| compound | symmetry | functional | R at λ = 450 nm [%] | R at λ = 550 nm [%] | R at λ = 633 nm [%] | R at λ = 650 nm [%] |
|---|---|---|---|---|---|---|
| cubic Ca4Rh | Pm-3m, No. 221 | DFT-r2SCAN | 45 | 61 | 55 | 55 |
| orthorhombic Y3CuAu2Cd2In | Amm2, No. 38 | DFT-r2SCAN | 49 | 55 | 60 | 59 |
| MgHfZr | P4/nmm | DFT-r2SCAN | 54 | 61 | 63 | 63 |
| tetragonal FePt4Au | P4/mmm, No. 123 | DFT-r2SCAN | 64 | 68 | 70 | 70 |